Calculated properties

We ran r²SCAN on europium iron arsenide (EuFe2As2) (space group I4/mmm) and found that its energy above the convex hull is 0.0 meV per atom, its atomization energy per atom is 4.10 eV per atom, its Fermi-level density of states is 0.23 per eV per atom, its unenhanced Sommerfeld coefficient γ is 2.70 mJ/(mol K²) and its ρ_calc is 7.19 g/cc. We ran r²SCAN on Au5Ge (space group C2) and found that its energy above the convex hull is 86 meV per atom, its atomization energy per atom is 3.41 eV per atom, its Fermi-level density of states is 0.27 per eV per atom, its unenhanced Sommerfeld coefficient γ is 3.90 mJ/(mol K²), its ρ_calc is 16.6 g/cc and its formation enthalpy with spin-orbit coupling is 0.086 eV per atom. When Au2YSi2 (space group I4/mmm) is calculated with r²SCAN, the vibrational entropy S_vib at T = 50 K is 32.5 J/(mol K), the vibrational entropy S_vib at T = 100 K is 77.5 J/(mol K), the vibrational entropy S_vib at T = 200 K is 143.0 J/(mol K), the vibrational entropy S_vib at T = 298 K is 187.5 J/(mol K), the vibrational entropy S_vib at T = 600 K is 271.5 J/(mol K) and the vibrational entropy S_vib at T = 1000 K is 334.0 J/(mol K). When AuAgCaSr (space group F-43m) is calculated with r²SCAN, the energy above the convex hull is 74 meV per atom, the atomization energy per atom is 3.05 eV per atom, the Fermi-level density of states is 0.69 per eV per atom, the unenhanced Sommerfeld coefficient γ is 6.56 mJ/(mol K²), the ρ_calc is 6.83 g/cc and the formation enthalpy with spin-orbit coupling is -0.507 eV per atom. We ran r2SCAN+rVV10 on CaRe3(OH)3S4·3H2O (space group P-3) and found that its isochoric heat capacity CV at T = 50 K is 55 J/(mol K), its isochoric heat capacity CV at T = 100 K is 147 J/(mol K), its isochoric heat capacity CV at T = 200 K is 283 J/(mol K), its isochoric heat capacity CV at T = 298 K is 354 J/(mol K), its isochoric heat capacity CV at T = 600 K is 442 J/(mol K) and its isochoric heat capacity CV at T = 1000 K is 488 J/(mol K). When Pt3RhLa2Si4 (space group P-4m2) is calculated with r²SCAN, the energy above the convex hull is 0.0 meV per atom, the atomization energy per atom is 6.09 eV per atom, the Fermi-level density of states is 0.49 per eV per atom, the unenhanced Sommerfeld coefficient γ is 11.5 mJ/(mol K²), the ρ_calc is 9.92 g/cc and the formation enthalpy with spin-orbit coupling is -1.180 eV per atom. We ran r²SCAN on EuBiO5N (space group Cm) and found that its energy above the convex hull is 34 meV per atom, its atomization energy per atom is 4.44 eV per atom, its Fermi-level density of states is 0.52 per eV per atom, its unenhanced Sommerfeld coefficient γ is 9.76 mJ/(mol K²), its ρ_calc is 6.72 g/cc and its formation enthalpy with spin-orbit coupling is -1.460 eV per atom. We ran r²SCAN on Fe2CoSn (space group F-43m) and found that its energy above the convex hull is 194 meV per atom, its atomization energy per atom is 4.26 eV per atom, its Fermi-level density of states is 0.91 per eV per atom, its unenhanced Sommerfeld coefficient γ is 8.56 mJ/(mol K²), its ρ_calc is 9.03 g/cc and its formation enthalpy with spin-orbit coupling is 0.071 eV per atom. When amorphous Zn65In25Al10 oxide is calculated with r2SCAN+rVV10 (remark: a learned potential made the glass), the S_vib at T = 300 K is 2.68 k_B per atom and the phonon zero-point energy is 61.3 meV per atom. When In2AgLa (space group Cmcm) is calculated with r²SCAN, the energy above the convex hull is 16 meV per atom, the atomization energy per atom is 3.40 eV per atom, the Fermi-level density of states is 0.56 per eV per atom, the unenhanced Sommerfeld coefficient γ is 5.24 mJ/(mol K²) and the ρ_calc is 7.55 g/cc. When NpThK2Te4 (space group P2/m) is calculated with r2SCAN+rVV10, the atomization energy per atom is 4.29 eV per atom, the Fermi-level density of states is 0.56 per eV per atom, the unenhanced Sommerfeld coefficient γ is 10.56 mJ/(mol K²), the ρ_calc is 6.07 g/cc and the formation enthalpy with spin-orbit coupling is -1.373 eV per atom. We ran r²SCAN on IrNi4 (space group I4/m) and found that its energy above the convex hull is 13 meV per atom, its atomization energy per atom is 5.14 eV per atom, its Fermi-level density of states is 1.25 per eV per atom, its unenhanced Sommerfeld coefficient γ is 14.70 mJ/(mol K²), its ρ_calc is 12.43 g/cc and its formation enthalpy with spin-orbit coupling is 0.000 eV per atom. We ran r²SCAN on Ti11Co4Ga9 (space group Cmmm) and found that its energy above the convex hull is 14 meV per atom, its atomization energy per atom is 4.50 eV per atom, its Fermi-level density of states is 0.45 per eV per atom, its unenhanced Sommerfeld coefficient γ is 25.2 mJ/(mol K²) and its ρ_calc is 6.54 g/cc. As measured, Bi2Pd (β, I4/mmm) has a Sommerfeld coefficient of 7.56 mJ/(mol K²) (single crystal, specific heat). We ran Eliashberg theory (on r2SCAN's linear response, with PBEsol's spin-orbit correction) on Bi2Pd (space group Fm-3m) (spin-orbit: if heavy) and found that its electron-phonon mass enhancement parameter λ at the r2SCAN level, after any spin-orbit coupling correction is 0.43, its logarithmic average phonon frequency ω_log in r2SCAN, including any spin-orbit correction is 8.0 meV, its Sommerfeld coefficient γ (r2SCAN, SOC-corrected where applicable) is 3.98 mJ/(mol K²), its clean-limit London penetration depth (r2SCAN, with any spin-orbit correction) is 53 nm and its product λ⟨ω²⟩ of EPC constant and mean square phonon frequency in r2SCAN, with any SOC correction is 39 meV². We ran PBEsol+DMFT on MgPtPdGe (space group Pmmm) and found that its Sommerfeld coefficient γ is 3.856 mJ/(mol K²). We ran PBEsol+DMFT on PtMo3 (space group Pm-3n) (cell parameters taken from Nb3Pt) and found that its Sommerfeld coefficient γ is 12.616 mJ/(mol K²). When ZnAu4Mg2Ba (space group R-3m) is calculated with r²SCAN, the energy above the convex hull is 83 meV per atom, the atomization energy per atom is 3.13 eV per atom, the Fermi-level density of states is 0.40 per eV per atom, the unenhanced Sommerfeld coefficient γ is 7.52 mJ/(mol K²), the ρ_calc is 9.93 g/cc and the formation enthalpy with spin-orbit coupling is -0.553 eV per atom. We ran r²SCAN on Ru3CeB2 (space group P6/mmm) and found that its energy above the convex hull is 0.0 meV per atom, its atomization energy per atom is 6.41 eV per atom, its Fermi-level density of states is 0.65 per eV per atom, its unenhanced Sommerfeld coefficient γ is 9.12 mJ/(mol K²) and its ρ_calc is 9.79 g/cc. We ran r2SCAN+U on Cr2AlGaO6 (space group R3) and found that its vibrational entropy S_vib at T = 50 K is 3 J/(mol K), its vibrational entropy S_vib at T = 100 K is 18 J/(mol K), its vibrational entropy S_vib at T = 200 K is 73 J/(mol K), its vibrational entropy S_vib at T = 298 K is 133 J/(mol K), its vibrational entropy S_vib at T = 600 K is 275 J/(mol K) and its vibrational entropy S_vib at T = 1000 K is 394 J/(mol K). When In3PdCa3Si2 (space group P-62m) is calculated with r²SCAN, the energy above the convex hull is 63 meV per atom, the atomization energy per atom is 3.60 eV per atom, the Fermi-level density of states is 0.26 per eV per atom, the unenhanced Sommerfeld coefficient γ is 5.58 mJ/(mol K²) and the ρ_calc is 5.13 g/cc. When melt-quenched amorphous nickel-zirconium-silicon (57 at.% Ni, 35 at.% Zr and 8 at.% Si) is calculated with r²SCAN (remark: a learned potential made the glass), the S_vib at T = 300 K is 3.98 k_B per atom and the phonon zero-point energy is 32.3 meV per atom. We ran r²SCAN on PtZr3 (space group Cmcm) and found that its energy above the convex hull is 21 meV per atom, its atomization energy per atom is 6.30 eV per atom, its Fermi-level density of states is 0.99 per eV per atom, its unenhanced Sommerfeld coefficient γ is 9.32 mJ/(mol K²), its ρ_calc is 9.12 g/cc and its formation enthalpy with spin-orbit coupling is -0.609 eV per atom. We ran PBEsol+DMFT on Mn2CaP2 (space group I4/mmm) (+1% (001) biaxial strain) and found that its Sommerfeld coefficient γ is 43.615 mJ/(mol K²). When Ag2YLa (space group P4/mmm) is calculated with r²SCAN, the energy above the convex hull is 22 meV per atom, the atomization energy per atom is 3.72 eV per atom, the Fermi-level density of states is 0.65 per eV per atom, the unenhanced Sommerfeld coefficient γ is 6.12 mJ/(mol K²) and the ρ_calc is 7.15 g/cc. When AuTi4SiN2 (space group P-6m2) is calculated with r²SCAN, the energy above the convex hull is 67 meV per atom, the atomization energy per atom is 5.82 eV per atom, the Fermi-level density of states is 0.39 per eV per atom, the unenhanced Sommerfeld coefficient γ is 7.44 mJ/(mol K²), the ρ_calc is 7.21 g/cc and the formation enthalpy with spin-orbit coupling is -1.274 eV per atom. When Zn6AuRh (space group Fmmm) is calculated with r²SCAN, the energy above the convex hull is 85 meV per atom, the atomization energy per atom is 2.41 eV per atom, the Fermi-level density of states is 0.33 per eV per atom, the unenhanced Sommerfeld coefficient γ is 6.16 mJ/(mol K²), the ρ_calc is 10.05 g/cc and the formation enthalpy with spin-orbit coupling is -0.203 eV per atom. When ZnNaK2F6 (space group Fm-3m) is calculated with r²SCAN, the energy above the convex hull is 0.0 meV per atom, the atomization energy per atom is 3.60 eV per atom, the Fermi-level density of states is 0.61 per eV per atom, the unenhanced Sommerfeld coefficient γ is 14.5 mJ/(mol K²) and the ρ_calc is 3.32 g/cc. As measured, Sc (P63/mmc) has a cohesive energy of 376 kJ/mol (sublimation enthalpy), a Sommerfeld coefficient of 10.334 mJ/(mol K²) (α, hcp) and a density of 2.985 g/cm³ (hcp). When alpha-scandium (Sc) is calculated with r²SCAN, the energy above the convex hull is 0.0 meV per atom, the atomization energy per atom is 4.03 eV per atom, the Fermi-level density of states is 0.84 per eV per atom, the unenhanced Sommerfeld coefficient γ is 1.98 mJ/(mol K²) and the ρ_calc is 2.99 g/cc. When La6Co3Ag (space group P21/m) is calculated with r²SCAN, the energy above the convex hull is 98 meV per atom, the atomization energy per atom is 4.07 eV per atom, the Fermi-level density of states is 0.66 per eV per atom, the unenhanced Sommerfeld coefficient γ is 15.6 mJ/(mol K²) and the ρ_calc is 6.63 g/cc. We ran PBEsol+DMFT on PrPd2In (space group Fm-3m) and found that its Sommerfeld coefficient γ is 5.052 mJ/(mol K²). We ran r²SCAN on Pt2SrO6 (space group P-31m) and found that its vibrational entropy S_vib at T = 50 K is 19.8 J/(mol K), its vibrational entropy S_vib at T = 100 K is 56.7 J/(mol K), its vibrational entropy S_vib at T = 200 K is 128.7 J/(mol K), its vibrational entropy S_vib at T = 298 K is 189.9 J/(mol K), its vibrational entropy S_vib at T = 600 K is 324.9 J/(mol K) and its vibrational entropy S_vib at T = 1000 K is 433.8 J/(mol K). We ran r2SCAN, harmonic on ScCrC2 (space group P63/mmc) and found that its ratio of the frequencies just above and just below the lowest phonon gap in r2SCAN (1 for a gapless spectrum) is 1.15, its zero-point energy (ZPE) calculated with r2SCAN is 77.8 meV per atom and its r2SCAN vibrational entropy at 298 K is 60.4 J/(mol K).